KYb$_{2}$F$_{7}$ in Cmmm by r2SCAN meta-GGA → magnetisation 0.14 T
AgIn$_{3}$Sb$_{2}$Te$_{2}$ in P$\bar{4}$m2, Al replacing In (next to 2 Sb and 2 Te), 1 out of 12 by SCAN+rVV10 (remark: doubtful: it includes the strain energy of another functional's geometry) → substitution energy -0.12 eV
Ca3GaAs3 in Pnma, at 600 K by r2SCAN meta-GGA → lattice thermal conductivity within one 100 nm grain (a) 0.81 W/(m K), lattice thermal conductivity within one 100 nm grain (b) 1.4 W/(m K), lattice thermal conductivity within one 100 nm grain (c) 0.69 W/(m K)
NiPdTe$_{4}$ in P2/m by r2SCAN+rVV10 → unscreened plasma energy of free electrons 4.74 eV, least unscreened plasma energy over polarisations 4.38 eV, lowest plasmon 18.15 eV, plasmonic quality −ε1/ε2 at 633 nm 0.85, sunlight absorbed by an opaque piece 29 %, daylight through a 10 nm film 23 %
C3F4 in Pbcn by r2SCAN+rVV10 → energy of formation -0.81 eV per atom
Sc5TaRu6 in Cmmm by r2SCAN meta-GGA → unscreened plasma energy of free electrons 6.28 eV, least unscreened plasma energy over polarisations 6.21 eV, lowest plasmon 11.41 eV, sunlight absorbed by an opaque piece 44 %, daylight through a 10 nm film 25 %, width of hyperbolic range 0.00 eV
AlNbO4 in F-43m by HSE06 hybrid DFT → volume 23.4 Å³ per atom
TlTe in Fm-3m by r2SCAN meta-GGA → net moment 0.00 μB per atom
BaSrTiO$_{4}$ in I4mm by r2SCAN meta-GGA (remark: signs depend on the cell's orientation) → second-harmonic coefficient (d33) -1.42 pm/V, second-harmonic coefficient (d31) 0.10 pm/V
ordered FeI$_{2.5}$Br$_{0.5}$ in P1 by r2SCAN+U+rVV10 → field gradient Vzz (Br) 20.0 ×10²¹ V/m², field gradient's asymmetry (Br) 0.05, quadrupole coupling size (Br) 149 MHz, highest NQR line (Br) 74.6 MHz
Y$_{2}$Sc$_{3}$S$_{6}$ in C2/m by r2SCAN meta-GGA → elastic constant (C44) 69.7 GPa, elastic constant (C55) 69.6 GPa, elastic constant (C66) 53.8 GPa, elastic constant (C15) -22.0 GPa, elastic constant (C25) 22.3 GPa, elastic constant (C35) 0.0 GPa
pyrite PtN$_{2}$ by GW (G0W0@r2SCAN) → calculated least direct gap 2.57 eV, quasiparticle weight at valence top 0.78, quasiparticle weight at conduction bottom 0.77, calculated band gap with spin-orbit coupling 2.19 eV, calculated least direct gap with spin-orbit coupling 2.56 eV
NbV$_{3}$Sn$_{2}$C$_{2}$ in P3m1 by r2SCAN meta-GGA → net moment 0.00 μB per atom
RbBiO$_{2}$ in C2/c by r2SCAN meta-GGA → hole mass (at 19° from c) 0.90 m_e, hole mass (along b) 3.1 m_e, hole mass (at 19° from the normal to the bc plane) 6.8 m_e
PuSb$_{2}$ in Cmce, (110)-oriented surface, 6.5 Å thick film by DFT (PBEsol) → density of states within about 0.4 eV of the Fermi level 2.722 states/eV per atom, spin polarisation near the Fermi level 80.55 %, largest spin moment on one atom 5.018 μB
Ta$_{4}$MnCo in I422 by r2SCAN + SOC → orbital moments (spins along c, Ta) -0.019 μB, orbital moments (spins along c, Co) 0.071 μB, orbital moments (spins along a, Mn) -0.034 μB, orbital moments (spins along a, Co) 0.055 μB
SrPtSb$_{2}$ in Cmcm by r2SCAN+rVV10 → unscreened plasma energy of free electrons 4.31 eV, least unscreened plasma energy over polarisations 2.53 eV, lowest plasmon 13.06 eV, sunlight absorbed by an opaque piece 45 %, daylight through a 10 nm film 36 %, width of hyperbolic range 0.00 eV
Ba$_{2}$PdNbO$_{6}$ in Fm$\bar{3}$m by r2SCAN meta-GGA → nearest neighbours (Nb–O) 1.98 Å, nearest neighbours (Pd–O) 2.11 Å, nearest neighbours (Ba–O) 2.90 Å
Y$_{4}$SiAsSe$_{2}$ in P2/m by r2SCAN meta-GGA → states at the Fermi level per eV per atom of its element (Y 4d) 0.36, states at the Fermi level per eV per atom of its element (Si 3p) 0.094, states at the Fermi level per eV per atom of its element (As 4s) 0.002, states at the Fermi level per eV per atom of its element (As 4p) 0.055, states at the Fermi level per eV per atom of its element (Se 4p) 0.050
α-Al$_{2}$O$_{3}$, Si–Ga complex (Si$_\text{Al}$–Ga$_\text{Al}$) by HSE06 hybrid DFT → metastable transition level above valence band (+1/0) 7.24 eV, metastable transition level below conduction band (+1/0) 0.87 eV, metastable transition level above valence band (0/-1) 6.69 eV, metastable transition level below conduction band (0/-1) 1.41 eV, metastable transition level above valence band (-1/-2) 7.79 eV, metastable transition level below conduction band (-1/-2) 0.32 eV
Ag2FeO4 in Fddd by r2SCAN+U → shear modulus 24.4 GPa, Young's modulus 67.0 GPa, Poisson ratio 0.37, density 6.02 g/cm³, hydrostatic bulk modulus 76.4 GPa, universal anisotropy index 5.2
BaU$_{2}$Te$_{5}$ in I4/mcm by r2SCAN+rVV10 → hole mass (in the ab plane) 0.34 m_e, hole mass (along c) 0.97 m_e
zircon-type HfSiO$_{4}$(100) deposited on hexagonal CdS(10$\bar{1}$0) by r2SCAN+rVV10 → work of separation 0.45 J/m², shortest distance across 2.41 Å, interface dipole -0.69 eV
I4/mmm ZrAl3(001) on P63/mmc Hf(0001) by r2SCAN+rVV10 → work of separation 3.99 J/m², shortest distance across 2.84 Å, contact potential -0.39 eV
BaGeN$_{2}$ in Cmce, temp. 600 K by r2SCAN meta-GGA → cubic forces at classical thermal displacements percent of harmonic 22, four phonon percent of heat carrying phonons scattering 18, tunnelling percent of conductivity 20
Ba$_{3}$Zn$_{2}$As$_{2}$P$_{2}$ in C2/m by r2SCAN+rVV10 → elastic constant (C11) 98.3 GPa, elastic constant (C12) 28.7 GPa, elastic constant (C13) 22.2 GPa, elastic constant (C22) 78.2 GPa, elastic constant (C23) 37.7 GPa, elastic constant (C33) 87.3 GPa
MoO2Cl2 in Pmc21, sheet, 2 layers by DFT-LDA → surface ionization energy 8.16 eV
La$_{12}$Ni$_{6}$Au in Im$\bar{3}$ by r2SCAN meta-GGA → quadrupole coupling size (Ni) 26.0 MHz, highest NQR line (Ni) 13.5 MHz, field gradient Vzz (Au) 0.00 ×10²¹ V/m²
NiCo$_{6}$In in P4/mmm by MACE-MPA-0 (machine-learned potential) → shear modulus (Hill average) 73.12 GPa, Young's modulus (Hill average) 191.9 GPa, elastic constant C11 250.2 GPa, elastic constant C12 147.3 GPa, elastic constant C13 143.3 GPa, elastic constant C33 186.7 GPa
Ti$_{2}$Ta$_{5}$ in R$\bar{3}$m by r2SCAN-L → density of states within about 0.2 eV of the Fermi level 1.684 states/eV per atom
P63mc ZnO(10-10) on R-3c Al2O3(01-12) by r2SCAN+rVV10 with dielectric-dependent hybrid r2SCAN band edges (remark: this method missed its lab check) → conduction offset (film less substrate) -4.83 eV
WMnB in Pmma by r2SCAN meta-GGA → elastic constant (C11) 539 GPa, elastic constant (C12) 187 GPa, elastic constant (C13) 146 GPa, elastic constant (C22) 455 GPa, elastic constant (C23) 167 GPa, elastic constant (C33) 470 GPa